Computed values

Crystal, Space group, Method, α_V/3 (300 K) [ppm/K], Heat-capacity-weighted average of the mode Grüneisen parameters at 300 K, Isobaric heat capacity at 300 K [J/(mol K)], Third-law entropy at 298.15 K [J/(mol K)]
TaCr, #221, DFT-r2SCAN, 6.373, 1.664, 48.04, 61.22